Calculated properties

A nitrogen–fluorine defect pair (NO–FO) in m-ZrO2 was studied in r2SCAN (remark: F_O–N_O(+6) may not be converged; F_O–N_O(+5) may not be converged), where its (6+/5+) charge transition level above the VBM equals 0.10 eV.
W on Sb's site in kyawthuite (BiSbO4) in C2/c was studied in DD-RSH-CAM, where its (1+/0) charge transition level above the VBM equals 3.59 eV and its (0/1-) charge transition level above the VBM equals 4.44 eV.
Within r2SCAN+rVV10 with HSE06 band edges, a mercury self-interstitial (Hg_i) in ordered Hg0.75Zn0.25S in P-43m, cubic (remark: further charges may be stable) is found to have a (2+/1+) charge transition level above the VBM of 1.03 eV, a (2+/1+) charge transition level below the CBM of 0.01 eV, a (1+/0) charge transition level above the VBM of 1.04 eV and a (1+/0) charge transition level below the CBM of 0.00 eV.
A missing copper atom (VCu) in CuHg2GaS4 in I-4, tetragonal was studied in r2SCAN with HSE06 band edges, where its (0/1-) charge transition level above the VBM equals 0.02 eV and its (0/1-) charge transition level below the CBM equals 0.95 eV.
A carbon atom occupying a nitrogen lattice site (CN) in BaMg3TiN4 in Cm, monoclinic (site 2a at 0.62 0 0.37) was studied in HSE06, where its (1+/0) charge transition level above the VBM equals 0.50 eV, its (1+/0) charge transition level below the CBM equals 2.82 eV, its (0/1-) charge transition level above the VBM equals 1.21 eV and its (0/1-) charge transition level below the CBM equals 2.11 eV.
An oxygen atom occupying a phosphorus lattice site (OP) in CdGaPS in R3m, rhombohedral was studied in HSE06, where its (1+/1-) charge transition level above the VBM equals 1.59 eV and its (1+/1-) charge transition level below the CBM equals 0.54 eV.
Within r2SCAN with HSE06 band edges, Pm on Ca's site in LiCa7Ge3H3 in Pnma (site 8d at 0.18 0.12 0.55) (remark: 4f levels left out) is found to have a (1+/0) charge transition level above the VBM of 1.23 eV and a (1+/0) charge transition level below the CBM of 0.01 eV.
C on As's site in NaCdAs in Pnma was studied in r2SCAN with HSE06 band edges, where its (0/1-) charge transition level above the VBM equals 0.04 eV and its (0/1-) charge transition level below the CBM equals 0.19 eV.
A vanadium atom occupying a silicon site in glassy Si40N40O20 (mean over sites) was studied in r2SCAN (remark: the same calculation in HSE06 failed its lab check in oxides; a learned potential made the glass), where its (1+/0) charge transition level above the VBM equals 0.39 eV, its (0/1-) charge transition level above the VBM equals 1.89 eV and its (1-/2-) charge transition level above the VBM equals 3.48 eV.
A carbon atom occupying an arsenic lattice site (CAs) in Ca6Bi2AsP in P2_1/c, monoclinic was studied in r2SCAN+rVV10 with HSE06 band edges, where its (1+/0) charge transition level above the VBM equals 0.06 eV, its (1+/0) charge transition level below the CBM equals 1.31 eV, its (0/1-) charge transition level above the VBM equals 0.63 eV and its (0/1-) charge transition level below the CBM equals 0.74 eV.
A silicon–copper defect pair (SiGa–CuGa) in GaAs was studied in HSE06, where its (0/1-) charge transition level above the VBM equals 0.27 eV and its (0/1-) charge transition level below the CBM equals 1.08 eV.
Within DD-RSH-CAM, interstitial O in MgSO4·H2O in C2/c is found to have a (1-/2-) charge transition level above the VBM of 6.88 eV and a (1-/2-) charge transition level below the CBM of 3.91 eV.
A sodium atom occupying a tungsten lattice site (NaW) in 2H-WSe2 was studied in r2SCAN+rVV10 with HSE06 band edges, where its (0/1-) charge transition level above the VBM equals 0.47 eV, its (0/1-) charge transition level below the CBM equals 1.03 eV, its (1-/2-) charge transition level above the VBM equals 0.91 eV and its (1-/2-) charge transition level below the CBM equals 0.59 eV.
Interstitial H in Ba3AlF9 in Pnma was studied in DD-RSH-CAM, where its (1+/1-) charge transition level above the VBM equals 8.71 eV and its (1+/1-) charge transition level below the CBM equals 4.03 eV.
Within HSE06, a phosphorus–phosphorus defect pair (PSi–PSi) in hafnon (HfSiO4) (remark: some electrons of P_Si–P_Si(-4) may be the host's own; P_Si–P_Si(-4) may not be converged) is found to have a (2-/4-) charge transition level above the VBM of 6.46 eV and a (2-/4-) charge transition level below the CBM of 0.78 eV.
A calcium-on-indium antisite (CaIn) in Ca3In2As4 in Pnnm, orthorhombic was studied in HSE06, where its (0/1-) charge transition level above the VBM equals 0.01 eV and its (0/1-) charge transition level below the CBM equals 0.86 eV.